Simulation summary

formula	symmetry	functional	remark	result
Ca1 Sc1 Te2	R$\bar{3}$m	r2SCAN	-	calculated band gap 0.00 eV
MgSbS2Br	C2/m	r2SCAN+rVV10	-	absolute value of eQV_zz/h at the bromine nucleus 69.6 MHz; position of the highest-frequency peak in the bromine NQR spectrum 34.9 MHz
tavorite V(PO$_{4}$)F	-	r2SCAN+rVV10	the magnetic order is undecided	largest atom-resolved magnetic moment 0.81 Bohr magnetons; magnetic polarization J 0.15 T; ferromagnetic stabilization energy relative to the lowest competing magnetic order 2 meV per magnetic atom
Bi2 Ni1 O6 Sc1	Pc	HSE06	-	calculated minimum direct energy gap 1.06 eV; calculated E$_{g}$ (with SOC) 1.04 eV